Within DFT-r2SCAN, CuIrAl10 (Pmmm) (periodic 1/1 multilayer) is found to have a mean nearest-neighbour (NN) distance of copper for a coordination number of 12 of 2.664 Å.